At the r²SCAN level, intermetallic LaNiCuAl in R3m, rhombohedral shows a conventional cell volume (hexagonal axes, 12 atoms) of 230.3 Å³. According to PET-OMat-S (machine-learned potential), aluminum tantalum carbide (Al2TaC2) in C2/c, monoclinic has a conventional cell volume of 238.5 Å³ and a number of atoms in the cell of 20.